Computed values

tetragonal Pt2CuO4 (I41/a) was studied in r²SCAN+U, where its largest atomic moment equals 0.51 μB, its magnetisation equals 0.00 T, its size of the spin polarisation at Fermi level equals 48 % and its lead of parallel spins over the best other order equals 8 meV per magnetic atom. Within r2SCAN meta-GGA, monoclinic MoTi3Si4 (Pm) (under biaxial strain of -1.5% in the (001) plane) is found to have a longest distance from Ti to its first shell of neighbours of 2.755 Å and a strain normal to the (001) plane of 1.477 %. monoclinic lead titanium oxide (Cc) was studied in HSE06 hybrid DFT, where its theoretical band gap equals 3.6 eV. LiSi2B (P42/nmc) was studied in r2SCAN meta-GGA, where its electron mass (in the ab plane) equals 0.41 m_e and its electron mass (along c) equals 1.4 m_e. Within r2SCAN meta-GGA, monoclinic BiIrCa4 (C2/c) is found to have a resistivity times mean free path along worst axis of 71.5 ×10⁻¹⁶ Ω m². tetragonal Pd3Sc2Mg (P4/mmm) (+2.4% axial strain in the [110] direction) was studied in HSE06 hybrid DFT, where its theoretical band gap equals 0.0 eV. Rb4CmF10 (P-1) was studied in r2SCAN meta-GGA, where its theoretical least direct gap equals 0.29 eV and its theoretical band gap with spin-orbit coupling equals 0.31 eV. Within r2SCAN meta-GGA, tetragonal Ga5AgS8 (P-42m) is found to have a powder d of 11.0 pm/V, a largest d with pump and harmonic polarised alike of 15.1 pm/V and a Miller ratio of 0.111 pm/V.